Computed values

With DFT-r2SCAN, we obtain for HgMg2Pb2Pd5 (space group R3m) a cell volume per atom of 18 Å³/atom.

With r²SCAN+rVV10, we obtain for plumbous hydroxide (space group Aea2) a cell volume per atom of 14 Å³/atom.